compound & space group & theory & result \\
\hline
monoclinic Zn$_4$Mg$_3$Ca$_2$ & C2/m & r²SCAN & electrons per atom (filled shells, Zn 3d) 10; band centre from the Fermi level (filled shells, Zn 3d) -7.51 eV \\
SrY2Si6 & P6/mmm & r²SCAN & electrons per atom (filled shells, Y 4d) 2.2; band centre from the Fermi level (filled shells, Y 4d) -2.75 eV; electrons per atom (filled shells, Si 3p) 3.0; band centre from the Fermi level (filled shells, Si 3p) -4.19 eV \\
hexagonal IrHfGe & P-62m & r²SCAN & electrons per atom (filled shells, Ge 4p) 3.0; band centre from the Fermi level (filled shells, Ge 4p) -4.49 eV \\
monoclinic Pt$_4$Mg$_4$Si$_3$ & C2/c & r²SCAN & electrons per atom (filled shells, Pt 5d) 9.2; band centre from the Fermi level (filled shells, Pt 5d) -4.38 eV; electrons per atom (filled shells, Si 3p) 3.4; band centre from the Fermi level (filled shells, Si 3p) -4.32 eV \\
Mn2VGe & Fm-3m & r²SCAN & electrons per atom (filled shells, Mn 3d) 5.7; band centre from the Fermi level (filled shells, Mn 3d) -3.14 eV; electrons per atom (filled shells, V 3d) 4.0; band centre from the Fermi level (filled shells, V 3d) -2.35 eV; electrons per atom (filled shells, Ge 4s) 1.5; band centre from the Fermi level (filled shells, Ge 4s) -10.20 eV \\
triclinic Sn$_2$HgAg$_2$Br$_6$ & P-1 & r2SCAN+rVV10 & electrons per atom (filled shells, Ag 4d) 9.9; band centre from the valence band top (filled shells, Ag 4d) -2.75 eV; electrons per atom (filled shells, Hg 5d) 10; band centre from the valence band top (filled shells, Hg 5d) -5.47 eV; electrons per atom (filled shells, Sn 5s) 1.9; band centre from the valence band top (filled shells, Sn 5s) -5.37 eV \\
Sr2HfCl8 & C2/m & r2SCAN+rVV10 & electrons per atom (filled shells, Hf 5d) 2.4; electrons per atom (filled shells, Cl 3p) 5.6; band centre from the valence band top (filled shells, Cl 3p) -1.42 eV \\
orthorhombic RuMnV$_6$ & Amm2 & r²SCAN & electrons per atom (filled shells, V 3d) 4.0; band centre from the Fermi level (filled shells, V 3d) -1.61 eV; electrons per atom (filled shells, Mn 3d) 5.9; band centre from the Fermi level (filled shells, Mn 3d) -1.88 eV; electrons per atom (filled shells, Ru 4d) 7.3; band centre from the Fermi level (filled shells, Ru 4d) -3.28 eV \\
cubic Ni$_6$La$_{12}$Te & Im-3 & r²SCAN & electrons per atom (filled shells, Te 5s) 1.7; band centre from the Fermi level (filled shells, Te 5s) -12.04 eV; electrons per atom (filled shells, Te 5p) 4.5; band centre from the Fermi level (filled shells, Te 5p) -3.86 eV \\
tetragonal As$_2$Cl$_4$F$_6$ & P4/n & r2SCAN+rVV10 & electrons per atom (filled shells, F 2p) 5.6; band centre from the valence band top (filled shells, F 2p) -1.87 eV \\
Y3Ir2Ga & P4/mmm & r²SCAN & electrons per atom (filled shells, Ga 4p) 2.2; band centre from the Fermi level (filled shells, Ga 4p) -2.13 eV \\
orthorhombic Al$_4$IrRhLa$_2$ & Amm2 & r²SCAN & electrons per atom (filled shells, Ir 5d) 8.1; band centre from the Fermi level (filled shells, Ir 5d) -3.09 eV; electrons per atom (filled shells, Al 3p) 2.0; band centre from the Fermi level (filled shells, Al 3p) -2.94 eV \\
orthorhombic RhTi$_6$C$_4$ & Cmcm & r²SCAN & electrons per atom (filled shells, Ti 3d) 2.8; band centre from the Fermi level (filled shells, Ti 3d) -2.52 eV; electrons per atom (filled shells, Rh 4d) 8.3; band centre from the Fermi level (filled shells, Rh 4d) -3.12 eV; electrons per atom (filled shells, C 2p) 3.4; band centre from the Fermi level (filled shells, C 2p) -3.10 eV \\
triclinic C$_{12}$H$_{12}$Cl$_2$CoN$_2$ & P-1 & r2SCAN+rVV10 & electrons per atom (filled shells, N 2p) 3.6; band centre from the valence band top (filled shells, N 2p) -5.56 eV; electrons per atom (filled shells, H 1s) 0.7; band centre from the valence band top (filled shells, H 1s) -6.29 eV; electrons per atom (filled shells, Co 3d) 7.3; band centre from the valence band top (filled shells, Co 3d) -2.00 eV \\
orthorhombic C$_6$H$_8$MnN$_{10}$O$_2$ & Aea2 & r2SCAN+rVV10 & electrons per atom (filled shells, Mn 3d) 5.2; band centre from the valence band top (filled shells, Mn 3d) -1.82 eV; electrons per atom (filled shells, C 2p) 2.2; band centre from the valence band top (filled shells, C 2p) -6.43 eV; electrons per atom (filled shells, O 2p) 4.7; band centre from the valence band top (filled shells, O 2p) -5.11 eV \\
trigonal CrPbTlCl$_6$ & P312 & r2SCAN+U+rVV10 & electrons per atom (filled shells, Cr 3d) 4.4; band centre from the valence band top (filled shells, Cr 3d) -2.45 eV; electrons per atom (filled shells, Cl 3p) 5.4; band centre from the valence band top (filled shells, Cl 3p) -2.16 eV \\
TiV2PdN & P4/mmm & r²SCAN & electrons per atom (filled shells, Ti 3d) 2.7; band centre from the Fermi level (filled shells, Ti 3d) -2.15 eV; electrons per atom (filled shells, V 3d) 3.7; band centre from the Fermi level (filled shells, V 3d) -1.77 eV; electrons per atom (filled shells, Pd 4d) 9.2; band centre from the Fermi level (filled shells, Pd 4d) -3.48 eV \\
orthorhombic SnTiO$_4$ & Cmmm & r²SCAN & electrons per atom (filled shells, O 2p) 5.0; band centre from the valence band top (filled shells, O 2p) -2.65 eV \\
tetragonal NiCaF$_4$ & I4/mcm & r2SCAN+U & electrons per atom (filled shells, Ni 3d) 8.1; band centre from the valence band top (filled shells, Ni 3d) -2.07 eV; electrons per atom (filled shells, F 2p) 5.8; band centre from the valence band top (filled shells, F 2p) -2.69 eV \\
orthorhombic AgSc$_4$S$_2$ & Cmcm & r²SCAN & electrons per atom (filled shells, Sc 3d) 1.9; band centre from the Fermi level (filled shells, Sc 3d) -2.15 eV; electrons per atom (filled shells, Ag 4d) 9.7; band centre from the Fermi level (filled shells, Ag 4d) -5.24 eV; electrons per atom (filled shells, S 3p) 4.7; band centre from the Fermi level (filled shells, S 3p) -5.41 eV \\
orthorhombic VP$_4$O$_{12}$ & Pbcn & r2SCAN+U & electrons per atom (filled shells, V 3d) 2.9; band centre from the valence band top (filled shells, V 3d) -3.83 eV; electrons per atom (filled shells, P 3p) 1.1; band centre from the valence band top (filled shells, P 3p) -6.56 eV; electrons per atom (filled shells, O 2p) 4.9; band centre from the valence band top (filled shells, O 2p) -3.94 eV \\
orthorhombic Rh$_7$Y$_3$P$_2$ & Cmmm & r²SCAN & electrons per atom (filled shells, Y 4d) 2.0; band centre from the Fermi level (filled shells, Y 4d) -2.58 eV; electrons per atom (filled shells, Rh 4d) 8.3; band centre from the Fermi level (filled shells, Rh 4d) -2.49 eV; electrons per atom (filled shells, P 3p) 3.4; band centre from the Fermi level (filled shells, P 3p) -5.09 eV \\
SrMg2InGa & I4mm & r²SCAN & electrons per atom (filled shells, In 5s) 1.5; band centre from the Fermi level (filled shells, In 5s) -5.55 eV; electrons per atom (filled shells, In 5p) 3.2; band centre from the Fermi level (filled shells, In 5p) -1.68 eV; electrons per atom (filled shells, Ga 4s) 1.5; band centre from the Fermi level (filled shells, Ga 4s) -6.09 eV \\
cubic GaIrTi$_6$ & Pm-3 & r²SCAN & electrons per atom (filled shells, Ga 4p) 2.8; band centre from the Fermi level (filled shells, Ga 4p) -2.63 eV \\
rhombohedral CdPbK$_2$I$_6$ & R3 & r2SCAN+rVV10 & electrons per atom (filled shells, K 3p) 6.0; band centre from the valence band top (filled shells, K 3p) -12.88 eV; electrons per atom (filled shells, Pb 6s) 2.0; band centre from the valence band top (filled shells, Pb 6s) -6.86 eV; electrons per atom (filled shells, Pb 6p) 1.6; electrons per atom (filled shells, Cd 4d) 10 \\
NaTl3Nb4O9(PO4)2 & Ama2 & r²SCAN & electrons per atom (filled shells, P 3p) 1.0; band centre from the valence band top (filled shells, P 3p) -5.03 eV; electrons per atom (filled shells, O 2p) 4.9; band centre from the valence band top (filled shells, O 2p) -2.46 eV \\
tetragonal SnCu$_8$ & I4/mmm & r²SCAN & electrons per atom (filled shells, Cu 3d) 9.8; band centre from the Fermi level (filled shells, Cu 3d) -3.16 eV; electrons per atom (filled shells, Sn 5s) 1.5; band centre from the Fermi level (filled shells, Sn 5s) -8.20 eV; electrons per atom (filled shells, Sn 5p) 3.4; band centre from the Fermi level (filled shells, Sn 5p) -4.36 eV \\
triclinic C$_{14}$H$_{22}$Cd$_2$N$_6$O$_{12}$ & P-1 & r2SCAN+rVV10 & electrons per atom (filled shells, N 2p) 2.9; band centre from the valence band top (filled shells, N 2p) -5.50 eV; electrons per atom (filled shells, H 1s) 0.6; band centre from the valence band top (filled shells, H 1s) -5.61 eV \\
orthorhombic MgLi$_2$GeS$_4$ & Pmn2$_1$ & r²SCAN & electrons per atom (filled shells, Ge 4s) 1.2; band centre from the valence band top (filled shells, Ge 4s) -9.48 eV; electrons per atom (filled shells, Ge 4p) 2.2; electrons per atom (filled shells, S 3p) 5.0; band centre from the valence band top (filled shells, S 3p) -1.60 eV \\
C6H16N6O10Zn & C2/c & r2SCAN+rVV10 & electrons per atom (filled shells, Zn 3d) 10; band centre from the valence band top (filled shells, Zn 3d) -3.78 eV; electrons per atom (filled shells, C 2p) 1.8; band centre from the valence band top (filled shells, C 2p) -6.14 eV; electrons per atom (filled shells, O 2p) 4.8; band centre from the valence band top (filled shells, O 2p) -3.44 eV \\
hexagonal Lu$_2$O$_3$ & - & r²SCAN & electrons per atom (filled shells, Lu 5d) 1.2; band centre from the valence band top (filled shells, Lu 5d) -2.85 eV; electrons per atom (filled shells, Lu 4f) 14; band centre from the valence band top (filled shells, Lu 4f) -1.91 eV; electrons per atom (filled shells, O 2p) 4.9; band centre from the valence band top (filled shells, O 2p) -2.22 eV \\
cubic Pt$_4$YGe$_{12}$ & Im-3 & r²SCAN & electrons per atom (filled shells, Ge 4p) 2.6; band centre from the Fermi level (filled shells, Ge 4p) -3.33 eV \\